DFT results

Calculations on In3P3Se4S8 in C2 with HSE06+D3 yield a net magnetic moment of 0.00 μB/formula unit. Calculations on TlCuUTe3 in Cmcm with r²SCAN+rVV10 yield a net magnetic moment of 2.00 μB/formula unit.